1. Fe8Al2Si (C2/m): r2SCAN unscreened plasma frequency 5.08 eV, root-mean-square Fermi velocity 4.50 ×10⁵ m/s, ρλ 10.9 ×10⁻¹⁶ Ω m², plasma frequency along the direction where it is lowest 4.83 eV, ωp,max 5.30 eV, resistivity scaling figure of merit ρλ for the best axis 9.46 ×10⁻¹⁶ Ω m²
2. ZnGaON (Pmc21): r2SCAN C44 62.3 GPa, C55 62.8 GPa, C66 68.1 GPa
3. Hg2Mg3S4Se (R3m), +4.5% shear strain between [11-20] and [0001]: r2SCAN hole conductivity effective mass (directional harmonic mean) 0.363 mₑ, strain-induced change in total energy 2.382 meV atom⁻¹, τ 0.691 GPa
4. Rb2MoF7 (Pmn21): r2SCAN+U zz component of the Mo electric-field-gradient tensor in its principal axis system 21.3 ×10²¹ V/m², molybdenum electric field gradient (EFG) asymmetry parameter 0.37, absolute value of eQV_zz/h at the molybdenum nucleus 11.4 MHz, maximum molybdenum nuclear quadrupole resonance (NQR) frequency 3.32 MHz
5. Pd12AlCd3 (Im-3m): LAK (remark: doubtful: it includes the strain energy of another functional's geometry) mixing energy relative to Pd3Cd and Pd3Al in the Pm-3m structure 9.203 meV atom⁻¹
6. Sr2Au2InAg (P1): PBEsol calculated band gap 0.00 eV
7. La7Ir4Pd (Cm): r2SCAN zz component of the Pd electric-field-gradient tensor in its principal axis system 2.63 ×10²¹ V/m², palladium electric field gradient (EFG) asymmetry parameter 0.49, absolute value of eQV_zz/h at the palladium nucleus 42.0 MHz, maximum palladium nuclear quadrupole resonance (NQR) frequency 12.1 MHz
8. GdC6N9 (Cmcm): r2SCAN magnetization 0.36 T
9. LaMg2NbN4 (Pmn21), (230) face, terminated by a half-occupied layer of La2Mg4Nb2N6 over N: r2SCAN filled surface-state level above Ev 0.78 eV, offset of the empty surface band minimum below the bulk CBM 1.74 eV, mean tensile surface stress (τ11 + τ22)/2 1.5 N/m
10. SbBSeS3 (Pbca): r2SCAN+rVV10 calculated minimum vertical gap between the valence and conduction bands 1.64 eV
11. MgAcReO6 (P312): TASK average electron effective mass 1.44 mₑ
12. K2Co(H2P2O7)2·2H2O (P-1): r2SCAN+U energy above hull (E_hull) 0.0 meV atom⁻¹, mass density 2.44 g/cm3
13. KGaO2 (P63/mmc), on the lattice of KScO2: PBEsol lowest ω_opt(Γ) (< 0 if imaginary) 57.84 cm-1, orientationally averaged electronic relative permittivity εr,∞ 3.972, long-wavelength refractive index n∞ averaged over polarisation directions 1.993, refractive index difference ne − no -0.183
14. LaZn2AlGe (Imm2): PBEsol lowest ω_opt(Γ) (< 0 if imaginary) 60.75 cm-1, λ 0.295, 300 K electron mean free path 8.554 nm
15. Y2MgRuC (P4/mmm): r2SCAN Y 4d electron count per atom (filled states) 2.2, occupied Y 4d band centre relative to EF -1.93 eV, Ru 4d electron count per atom (filled states) 7.2, occupied Ru 4d band centre relative to EF -2.43 eV, C 2p electron count per atom (filled states) 3.3, occupied C 2p band centre relative to EF -3.48 eV
16. Cs2Ag2HfSeS3 (P1): LDA (remark: doubtful: it includes the strain energy of another functional's geometry) mixing energy relative to Cs2Ag2HfSe4 and Cs2Ag2HfS4 in the C222 structure 1.174 meV atom⁻¹
17. BaMo4O8(PO4)2 (I-42m), native Ba interstitial (Ba_i): r2SCAN with HSE06 band edges (remark: further charges may be stable) (+/2+) defect level above the top of the valence band 2.20 eV, (+/2+) defect level below the bottom of the conduction band 1.01 eV
18. Cs4SrHg3F12 (Im-3m): r2SCAN mean Bader charge on cesium atoms 0.92 e, mean Bader charge on strontium atoms 1.69 e, mean Bader charge on mercury atoms 1.31 e, mean Bader charge on fluorine atoms -0.78 e
19. Sc2Ag (Pnma): r2SCAN absorption cross section per unit volume of a small sphere in water from 400 to 700 nm 20 μm²/μm³, absorption cross section per unit volume of a small sphere in water from 700 to 1350 nm 6.3 μm²/μm³
20. Ba2Pd2As (C2/m): r2SCAN+rVV10 g(EF) 0.44 per eV per atom
21. defect chalcopyrite CdAl2Te4 (I-4): r2SCAN+rVV10 m*_DOS (electrons) 0.46 mₑ, conduction-band effective DOS at 300 K 7.7e+18 cm^-3, ΔE to next CB 0.27 eV, effective mass of holes 0.81 mₑ, hole DOS mass mdh 2.1 mₑ, effective DOS Nv (T = 300 K) 7.4e+19 cm^-3
22. CrIn (P4/nmm): r2SCAN (remark: not the ground state; doubtful) mass density 8.039 g/cm3, avg. NN distance rNN 2.608 Å, a 2.974 Å, c 7.794 Å, mean In-site bond distance (CN = 14) 3.193 Å
23. LaSn2Sb (P4/mmm): r2SCAN+rVV10 resistivity–mean free path product along the worst axis 12.5 ×10⁻¹⁶ Ω m²
24. SrNiCu2 (R-3m): r2SCAN lightness in the CIE L*a*b* color space 78, CIELAB a* (+ red, − green) -1, b* coordinate in CIELAB colour space 1, colour coordinate C* (CIELAB) 1